tetragonal Sc4VRu5 (P4/mmm) by r2SCAN meta-GGA => reflectance (450 nm) 51 %, reflectance (550 nm) 53 %, reflectance (633 nm) 53 %, reflectance (650 nm) 53 %
orthorhombic Pd6Ag5Au (Cmmm) by r2SCAN meta-GGA => reflectance (450 nm) 49 %, reflectance (550 nm) 55 %, reflectance (633 nm) 58 %, reflectance (650 nm) 59 %
Sr2FeTcO6 (I4/m) by r²SCAN+U => reflectance (450 nm) 19 %, reflectance (550 nm) 14 %, reflectance (633 nm) 16 %, reflectance (650 nm) 19 %
monoclinic LaAg3Ga2 (C2/m) by r2SCAN meta-GGA => reflectance (450 nm) 48 %, reflectance (550 nm) 59 %, reflectance (633 nm) 60 %, reflectance (650 nm) 60 %
La3Cu4Sn2Ge2 (Immm) by r2SCAN meta-GGA => reflectance (450 nm) 50 %, reflectance (550 nm) 48 %, reflectance (633 nm) 49 %, reflectance (650 nm) 49 %
orthorhombic La2YTe3 (Immm) by r²SCAN+rVV10 => reflectance (450 nm) 12 %, reflectance (550 nm) 20 %, reflectance (633 nm) 31 %, reflectance (650 nm) 32 %
tetragonal TiNb14In (P4/mmm) by r2SCAN meta-GGA => reflectance (450 nm) 54 %, reflectance (550 nm) 58 %, reflectance (633 nm) 66 %, reflectance (650 nm) 67 %
monoclinic TiTaC (C2/m) by r2SCAN meta-GGA => reflectance (450 nm) 44 %, reflectance (550 nm) 45 %, reflectance (633 nm) 46 %, reflectance (650 nm) 47 %
monoclinic Y2Ru2Si2C (C2/m) by r2SCAN meta-GGA => reflectance (450 nm) 43 %, reflectance (550 nm) 46 %, reflectance (633 nm) 44 %, reflectance (650 nm) 44 %
La3Au2In4 (C2/m) by r2SCAN meta-GGA => reflectance (450 nm) 52 %, reflectance (550 nm) 55 %, reflectance (633 nm) 56 %, reflectance (650 nm) 55 %
rhombohedral BaLaSe2 (R-3m) by r²SCAN+rVV10 => reflectance (450 nm) 10 %, reflectance (550 nm) 6 %, reflectance (633 nm) 13 %, reflectance (650 nm) 14 %
orthorhombic La4P3S (Cmmm) by r²SCAN+rVV10 => reflectance (450 nm) 28 %, reflectance (550 nm) 30 %, reflectance (633 nm) 29 %, reflectance (650 nm) 28 %
hexagonal HfZrSbAs (P63mc) by r2SCAN meta-GGA => reflectance (450 nm) 46 %, reflectance (550 nm) 46 %, reflectance (633 nm) 46 %, reflectance (650 nm) 47 %
orthorhombic Zr2TaZn (Pmmm) by r2SCAN meta-GGA => reflectance (450 nm) 55 %, reflectance (550 nm) 54 %, reflectance (633 nm) 61 %, reflectance (650 nm) 61 %
cubic HfCoPdGa (F-43m) by r2SCAN meta-GGA => reflectance (450 nm) 42 %, reflectance (550 nm) 47 %, reflectance (633 nm) 43 %, reflectance (650 nm) 44 %
Mg3Pd2In9 (Immm) by r2SCAN meta-GGA => reflectance (450 nm) 74 %, reflectance (550 nm) 73 %, reflectance (633 nm) 72 %, reflectance (650 nm) 73 %
rhombohedral MgCu8In3 (R3m) by r2SCAN meta-GGA => reflectance (450 nm) 68 %, reflectance (550 nm) 72 %, reflectance (633 nm) 72 %, reflectance (650 nm) 71 %
hexagonal Y3IrGa5 (P-62m) by r2SCAN meta-GGA => reflectance (450 nm) 52 %, reflectance (550 nm) 53 %, reflectance (633 nm) 49 %, reflectance (650 nm) 48 %
orthorhombic Mg2Au5Ge (Cmmm) by r2SCAN meta-GGA => reflectance (450 nm) 72 %, reflectance (550 nm) 75 %, reflectance (633 nm) 79 %, reflectance (650 nm) 79 %
hexagonal ordered ZnGa0.5Al1.5 (P63/mmc) by r2SCAN meta-GGA => reflectance (450 nm) 90 %, reflectance (550 nm) 91 %, reflectance (633 nm) 90 %, reflectance (650 nm) 89 %
monoclinic Pd8SbAs2 (C2/m) by r2SCAN meta-GGA => reflectance (450 nm) 45 %, reflectance (550 nm) 54 %, reflectance (633 nm) 59 %, reflectance (650 nm) 60 %
TiPd3Au4 (Immm) by r2SCAN meta-GGA => reflectance (450 nm) 63 %, reflectance (550 nm) 69 %, reflectance (633 nm) 68 %, reflectance (650 nm) 68 %
tetragonal Pt12Zn3Ga (P4/mmm) by r2SCAN meta-GGA => reflectance (450 nm) 62 %, reflectance (550 nm) 67 %, reflectance (633 nm) 59 %, reflectance (650 nm) 58 %
triclinic AgAu3Zn (P-1) by r2SCAN meta-GGA => reflectance (450 nm) 54 %, reflectance (550 nm) 81 %, reflectance (633 nm) 88 %, reflectance (650 nm) 89 %